{"compound": "Al2CaGeO8Si", "space_group": "P3, no. 143", "method": "SCAN+rVV10", "E_mix (ref. CaAl2Si2O8 and CaAl2Ge2O8, both P-3) [meV atom⁻¹]": 5.625}